DFT results

| crystal | symmetry | functional | formation energy [eV/atom] |
|---|---|---|---|
| TiSSe | #62 | DFT-r2SCAN | -1.30 |
| Ge$_6$SSe$_2$Te$_3$ | #12 | PET-OMat-S (machine-learned potential) | -0.12 |
| SrPtIn$_3$ | #107 | DFT-r2SCAN | -0.66 |
| ScCu8In3 | R3m | DFT-r2SCAN | -0.17 |